Computed values

With r2SCAN meta-GGA, we obtain for CdZnSe2 [R3m] a volume of the conventional unit cell (hexagonal axes) of 308.6 Å³ and a number of atoms in the cell of 12.

Calculations on Al2AuRh2MnTi2 [P-4m2, No. 115] with DFT (PBEsol) yield a unit cell volume of 111.7 Å³ and a number of formula units Z of 1.

With r2SCAN meta-GGA, we obtain for CuRbCs4O2Se [P4/mmm, No. 123] a volume of the conventional unit cell (9 atoms) of 318.6 Å³ and a volume per atom of 35.40 Å³.

Calculations on KPbF3 [R-3] with PBE0 yield a unit cell volume (hexagonal axes) of 609.0 Å³ and a number of atoms in the cell of 30.

Calculations on Sn2GeSiO8 [Pm] with rigid-ion Morse (force field) yield a cell volume V of 124.5 Å³, a number of formula units Z of 1 and a volume per atom of 10.37 Å³.

With r2SCAN meta-GGA, we obtain for Zn2Cd2TeSe3 [C2, No. 5] a volume of the unit cell (16 atoms) of 432.5 Å³.

Calculations on AlScY2O6 [R-3, No. 148] with DFT (PBE) yield a unit cell volume (hexagonal axes, Z = 3) of 349.3 Å³.

Calculations on Al2Be2O5 [Pna2_1, No. 33] with r2SCAN meta-GGA yield a volume of the unit cell (Z = 4) of 342.7 Å³.

Calculations on W3NbTa2 [Cmmm, No. 65] with PET-OMAD-S (machine-learned potential) yield a conventional cell volume of 198.3 Å³ and a number of formula units Z of 2.

With MACE-MPA-0 (machine-learned potential), we obtain for Sn5SiGe8 [Cm] a volume of the conventional unit cell (28 atoms) of 753.0 Å³.

With r2SCAN meta-GGA, we obtain for LaY3 [P63/mmc] a conventional cell volume (8 atoms) of 282.2 Å³.

With r2SCAN+U, we obtain for InCu23Lu24O72 [P-1, No. 2] a conventional cell volume (120 atoms) of 1312 Å³ and a volume per atom of 10.93 Å³.

With r2SCAN+rVV10, we obtain for LaKSe2 [P6_3/mmc, No. 194] a unit cell volume of 255.8 Å³ and a number of atoms in the cell of 8.

Calculations on In2SeS [R3m] with r2SCAN+D3(BJ) yield a unit cell volume (hexagonal axes) of 335.7 Å³ and a number of atoms in the cell of 12.

Calculations on Sn2Pb3Se3S2 [Cm, No. 8] with r2SCAN meta-GGA yield a unit cell volume (20 atoms) of 558.8 Å³.

Calculations on 211 MAX phase vanadium aluminum carbide with r2SCAN meta-GGA yield a volume of the conventional unit cell of 95.24 Å³ and a number of atoms in the cell of 8.